Calculated properties

With r²SCAN, we obtain for olivine-type LiCdPO4 an E_f of -2.25 eV/atom.
Calculations on Mo2O3 (space group Pbcn) with r2SCAN+U yield an E_f of -1.91 eV/atom.
Calculations on monoclinic SrAs2 (space group P21/m, monoclinic) with r2SCAN+rVV10 yield an E_f of -0.92 eV/atom.
With rev-vdW-DF2, we obtain for tetragonal LaBiSe (space group P4/nmm, tetragonal) an E_f of -1.47 eV/atom.
With r2SCAN+U+rVV10, we obtain for monoclinic VBr3 (space group C2/m, monoclinic) an E_f of -1.04 eV/atom. Experimentally, VBr3 (R-3) has a formation enthalpy of -433.5 kJ/mol, or -1.123 eV/atom (298 K).
With r²SCAN, we obtain for hexagonal LaMgNi8B2 (space group P6/mmm, hexagonal) an E_f of -0.34 eV/atom.
With r2SCAN+U, we obtain for Li2Ni3RuO8 (space group C2/m) an E_f of -1.34 eV/atom.
With r2SCAN+rVV10, we obtain for orthorhombic Ca2HgAs2 (space group Cmc21, orthorhombic) an E_f of -1.03 eV/atom.
With r²SCAN, we obtain for cubic Li4Cu3AlP4 (space group P-43m, cubic) an E_f of -0.52 eV/atom.
Calculations on trigonal CaLa3CI3 (space group P-31m, trigonal) with r2SCAN+rVV10 yield an E_f of -1.09 eV/atom.
With GGA-PBEsol, we obtain for AuCu3-type ScIn3 an E_f of -0.37 eV/atom.
Calculations on monoclinic K2Nb4O11 (space group Cm, monoclinic) with r²SCAN yield an E_f of -2.78 eV/atom.
Calculations on La3Ni4Ge4 (space group Immm) with r²SCAN yield an E_f of -0.74 eV/atom.
With r²SCAN, we obtain for AgCdAl8 (space group R3m) an E_f of 0.02 eV/atom.
Calculations on Sb2Se2S (space group R-3m) with r2SCAN+rVV10 yield an E_f of -0.28 eV/atom.
Calculations on full-Heusler TiFe2Sn with MACE-MPA-0 (machine-learned potential) yield an E_f of -0.25 eV/atom.
With r²SCAN, we obtain for orthorhombic PdCo7 (space group Fmmm, orthorhombic) (remark: doubtful: it includes the strain energy of another functional's geometry) an E_f of 0.03 eV/atom.
Calculations on tetragonal LaPa4 (space group P4/nmm, tetragonal) with r²SCAN yield an E_f of 0.11 eV/atom.
Calculations on monoclinic WTeO5 (space group P21, monoclinic) with r²SCAN yield an E_f of -1.75 eV/atom.
With r²SCAN, we obtain for orthorhombic TiMoAs2 (space group Pmc21, orthorhombic) an E_f of -0.66 eV/atom.
Calculations on trigonal MoAlN2 (space group P3m1, trigonal) with GGA-PBEsol yield an E_f of -0.70 eV/atom.
Calculations on orthorhombic Hf2Ni3Si8 (space group Amm2, orthorhombic) with r²SCAN yield an E_f of -0.41 eV/atom.
With LDA, we obtain for hexagonal HfGeN2 (space group P-6m2, hexagonal) (remark: doubtful: it includes the strain energy of another functional's geometry) an E_f of -0.91 eV/atom.
Calculations on SeO2 (space group P63/m) with r2SCAN+rVV10 yield an E_f of -0.71 eV/atom. Experimentally, SeO2 (P42/mbc) has a formation enthalpy of -53.8 kcal/mol (298 K).
Calculations on orthorhombic NiMnO3 (space group Cmcm, orthorhombic) with r2SCAN+rVV10 yield an E_f of -1.55 eV/atom.
Calculations on hexagonal Hf2N2Po (space group P63/mmc, hexagonal) with r2SCAN+rVV10 yield an E_f of -1.54 eV/atom.
With vdW-DF3-opt2, we obtain for 3R-MoS2 (space group R3m, rhombohedral) an E_f of -0.97 eV/atom. Measurements on MoS2 (P63/mmc) find a formation enthalpy of -276 kJ/mol.
With optB86b-vdW, we obtain for trigonal Ba2OBr2 (space group P-3m1, trigonal) an E_f of -2.27 eV/atom.
With r2SCAN+U, we obtain for Bi4CuCoO8 (space group P4/n) an E_f of -1.28 eV/atom.
Calculations on orthorhombic Mo2Ir3B4 (space group Cmmm, orthorhombic) (no spin) with r²SCAN yield an E_f of -0.24 eV/atom.
Calculations on tetragonal BaMn2Bi2 (space group I4/mmm, tetragonal) with r²SCAN yield an E_f of -0.55 eV/atom.
With r2SCAN+rVV10, we obtain for tetragonal ScZrTc (space group P4/mmm, tetragonal) an E_f of -0.19 eV/atom.